[r²SCAN] La₃Ce₂PuN₆ [C2/m]: La 5d PDOS at E_F (states/eV/La atom) = 0.40, La 4f PDOS at E_F (states/eV/La atom) = 0.045, Ce 5d PDOS at E_F (states/eV/Ce atom) = 0.20, Ce 4f PDOS at E_F (states/eV/Ce atom) = 1.58, Pu 6d PDOS at E_F (states/eV/Pu atom) = 0.17, Pu 5f PDOS at E_F (states/eV/Pu atom) = 1.31